Calculated properties

According to DFT (r2SCAN), a Ti-on-Mo substitution paired with a P-on-S substitution in molybdenite (MoS2) in P63/mmc (remark: P_S–Ti_Mo(-3) may not be converged) has a (2-/3-) triple acceptor level above the valence band of 0.97 eV.
According to hybrid DFT (HSE06), Al on Si's site next to interstitial F in 4H-SiC in P63mc has a (0/2-) transition level above the valence band of 1.64 eV and a (0/2-) transition level below the conduction band of 1.50 eV.
According to r2SCAN with HSE06 band edges, an Al-on-Sn substitution in SrSnO3 in Imma (remark: further charges may be stable; The perfect crystal gains by a distortion that a defect or a carrier set off in another calculation, so it is probably unstable at 0 K, and these numbers are for the undistorted form) has an acceptor ionization energy (0/1-) of 1.05 eV and a (0/1-) acceptor level below the conduction band of 2.42 eV.
At the hybrid DFT (HSE06) level, Fe on Li's site in Li8N2Se in I41md (site 4a at 0 0 0.42) shows a (2+/1+) double donor level above the valence band of 0.64 eV, a (2+/1+) double donor level below the conduction band of 2.36 eV, a (1+/0) donor level above the valence band of 1.61 eV and a donor ionization energy (1+/0) of 1.39 eV.
At the r2SCAN with HSE06 band edges level, Sn on In's site in In3GaO6 in Ia-3 (remark: further charges may be stable; Its formation energy is below zero at every Fermi level, so either the crystal takes up this defect in bulk, or a competing phase that would limit it isn't listed) shows a (1+/0) donor level above the valence band of 2.72 eV and a donor ionization energy (1+/0) of 0.02 eV.
According to DFT (r2SCAN), a Ta-on-Sn substitution paired with a N-on-O substitution in tetragonal rutile SnO2 has a (1+/0) donor level above the valence band of 0.70 eV.
According to r2SCAN with HSE06 band edges, a W-on-Ta substitution in Ta2Pd3Se8 in Pbam has a (1+/0) donor level above the valence band of 0.99 eV and a donor ionization energy (1+/0) of 0.25 eV.
According to DD-RSH-CAM, a missing O atom in tilasite (CaMg(AsO4)F) (Wyckoff site 8f, x = 0.18, y = 0.44, z = 0.92) (remark: further charges may be stable) has a (2+/0) transition level above the valence band of 4.66 eV and a (2+/0) transition level below the conduction band of 4.17 eV.